Computed values

Cu6Zn8Si (R-3) was studied in r2SCAN, where its absorption cross section per unit volume of a small sphere in water from 400 to 700 nm equals 17 μm²/μm³ and its absorption cross section per unit volume of a small sphere in water from 700 to 1350 nm equals 3.6 μm²/μm³.

Pt3Au (Pm-3m) was studied in r2SCAN, where its absorption cross section per unit volume of a small sphere in water from 400 to 700 nm equals 15 μm²/μm³ and its absorption cross section per unit volume of a small sphere in water from 700 to 1350 nm equals 2.6 μm²/μm³.

hexagonal Ti6CoTe2 (P-62m) was studied in r2SCAN, where its absorption cross section per unit volume of a small sphere in water from 400 to 700 nm equals 12 μm²/μm³ and its absorption cross section per unit volume of a small sphere in water from 700 to 1350 nm equals 4.3 μm²/μm³.

Within r2SCAN, orthorhombic CaNi5Ga2 (Immm) is found to have an absorption cross section per unit volume of a small sphere in water from 400 to 700 nm of 20 μm²/μm³ and an absorption cross section per unit volume of a small sphere in water from 700 to 1350 nm of 4.0 μm²/μm³.